Computed values

| Formula | Method | Unrelaxed work of adhesion [J m⁻²] | Vertical separation dz at the interface [Å] | WF of the contact [eV] | Change in vacuum level upon adsorption of the 2D material [eV] |
|---|---|---|---|---|---|
| monolayer SnO on Cr(110) | r²SCAN+rVV10 | 1.819 | 2.451 | 5.022 | -1.138 |
| monolayer antimonene on Fe(110) | r²SCAN+rVV10 | 1.673 | 2.359 | 5.028 | -0.674 |